Calculations on Nd2Tc2O7 in Fd-3m with r2SCAN meta-GGA yield a field gradient Vzz (Tc) of 5.85 ×10²¹ V/m², a field gradient's asymmetry (Tc) of 0.06, a quadrupole coupling size (Tc) of 18.3 MHz and a highest NQR line (Tc) of 3.04 MHz.
With r2SCAN+rVV10, we obtain for Rb2Ce2Te5 in Cmce a field gradient Vzz (Rb) of -2.65 ×10²¹ V/m², a field gradient's asymmetry (Rb) of 0.85, a quadrupole coupling size (Rb) of 8.54 MHz and a highest NQR line (Rb) of 4.75 MHz.
With r2SCAN+rVV10, we obtain for ordered Cs₁.₅Rb₀.₅TlBr₃ in C2/m a field gradient Vzz (Rb) of 1.78 ×10²¹ V/m², a field gradient's asymmetry (Rb) of 0.02, a quadrupole coupling size (Rb) of 5.75 MHz, a highest NQR line (Rb) of 2.88 MHz, a field gradient Vzz (Tl) of 1.97 ×10²¹ V/m² and a field gradient's asymmetry (Tl) of 0.03.
With r2SCAN meta-GGA, we obtain for TaNi₂Ir intermetallic in Cmcm a field gradient Vzz (Ta) of -6.39 ×10²¹ V/m², a quadrupole coupling size (Ta) of 490 MHz, a highest NQR line (Ta) of 105 MHz, a field gradient Vzz (Ni) of 1.65 ×10²¹ V/m² and a field gradient's asymmetry (Ni) of 0.77.
Calculations on Au₅Ga intermetallic in Cmmm with r2SCAN meta-GGA yield a field gradient Vzz (Ga) of -1.10 ×10²¹ V/m², a field gradient's asymmetry (Ga) of 0.99, a quadrupole coupling size (Ga) of 4.53 MHz and a highest NQR line (Ga) of 2.61 MHz.
Calculations on Ca2Mn2O2SeS in Cm with r2SCAN meta-GGA yield a field gradient Vzz (Se) of -4.75 ×10²¹ V/m², a field gradient's asymmetry (Se) of 0.77, a field gradient Vzz (S) of -1.90 ×10²¹ V/m², a field gradient's asymmetry (S) of 0.30, a quadrupole coupling size (S) of 3.19 MHz and a highest NQR line (S) of 1.62 MHz.
Calculations on C₈H₂₀N₂O₁₀ in P2₁/c with r2SCAN+rVV10 yield a field gradient Vzz (N) of 3.00 ×10²¹ V/m², a field gradient's asymmetry (N) of 0.09, a quadrupole coupling size (N) of 1.48 MHz and a highest NQR line (N) of 1.14 MHz.
Calculations on ZrNiPdAl5 in I4mm with r2SCAN meta-GGA yield a field gradient Vzz (Zr) of -2.44 ×10²¹ V/m², a field gradient's asymmetry (Zr) of 0.00, a quadrupole coupling size (Zr) of 10.4 MHz, a highest NQR line (Zr) of 3.11 MHz, a field gradient Vzz (Ni) of -1.10 ×10²¹ V/m² and a field gradient's asymmetry (Ni) of 0.00.
With r2SCAN meta-GGA, we obtain for Pd9AgAl2 in P4/mmm a field gradient Vzz (Ag) of 1.07 ×10²¹ V/m², a field gradient's asymmetry (Ag) of 0.00, a field gradient Vzz (Al) of -0.24 ×10²¹ V/m², a field gradient's asymmetry (Al) of 0.00, a quadrupole coupling size (Al) of 0.853 MHz and a highest NQR line (Al) of 0.256 MHz.
With r2SCAN+rVV10, we obtain for Cs₂BaTa₆O₃Br₁₅ in P-31c a field gradient Vzz (Cs) of 1.51 ×10²¹ V/m², a field gradient's asymmetry (Cs) of 0.00, a quadrupole coupling size (Cs) of 0.125 MHz, a highest NQR line (Cs) of 0.027 MHz, a field gradient Vzz (Ba) of 6.79 ×10²¹ V/m² and a field gradient's asymmetry (Ba) of 0.00.
With r2SCAN meta-GGA, we obtain for Ca₂Zn₃Ga₅ intermetallic in Ibam a field gradient Vzz (Ca) of 1.21 ×10²¹ V/m², a field gradient's asymmetry (Ca) of 0.03, a quadrupole coupling size (Ca) of 1.20 MHz and a highest NQR line (Ca) of 0.256 MHz.
Calculations on SrFeO₂Br in C2/m with r2SCAN+U yield a field gradient Vzz (Br) of -3.92 ×10²¹ V/m², a field gradient's asymmetry (Br) of 0.55, a quadrupole coupling size (Br) of 29.3 MHz and a highest NQR line (Br) of 15.4 MHz.
Calculations on the yttrium platinum germanide YPtGe in Pnma with r2SCAN meta-GGA yield a field gradient Vzz (Y) of 0.78 ×10²¹ V/m², a field gradient's asymmetry (Y) of 0.12, a field gradient Vzz (Ge) of 6.93 ×10²¹ V/m², a field gradient's asymmetry (Ge) of 0.15, a quadrupole coupling size (Ge) of 32.8 MHz and a highest NQR line (Ge) of 5.46 MHz.
Calculations on Au4GeBi5 in C2/m with r2SCAN+rVV10 yield a field gradient Vzz (Ge) of 8.73 ×10²¹ V/m², a field gradient's asymmetry (Ge) of 0.12, a quadrupole coupling size (Ge) of 41.4 MHz and a highest NQR line (Ge) of 6.89 MHz.
With r2SCAN meta-GGA, we obtain for cubic BaBiO3 in Fm-3m a field gradient Vzz (Ba) of 0.00 ×10²¹ V/m², a field gradient Vzz (O) of 10.2 ×10²¹ V/m², a field gradient's asymmetry (O) of 0.00, a quadrupole coupling size (O) of 6.32 MHz and a highest NQR line (O) of 1.90 MHz.
Calculations on RbCuHfTe₂S in Cmcm with r2SCAN+rVV10 yield a field gradient Vzz (Te) of 7.24 ×10²¹ V/m², a field gradient's asymmetry (Te) of 0.92, a field gradient Vzz (S) of -3.57 ×10²¹ V/m², a field gradient's asymmetry (S) of 0.61, a quadrupole coupling size (S) of 5.99 MHz and a highest NQR line (S) of 3.17 MHz.